{"compound": "CuSb", "space_group": "P63/mmc", "method": "r2SCAN meta-GGA", "magnetic moment [μB/formula unit]": 0.00}
{"compound": "cubic double perovskite Cs₂AgInBr₆", "method": "r2SCAN+rVV10", "total magnetic moment [μB per formula unit]": 0.00}
{"compound": "Hg(NH2)Cl", "space_group": "Pmma", "method": "vdW-DF3-opt2", "total spin moment [μB per formula unit]": 0.00}
{"compound": "LiGeSi₃As₄", "space_group": "No. 8", "method": "r2SCAN+rVV10", "magnetic moment [μB per formula unit]": 0.00}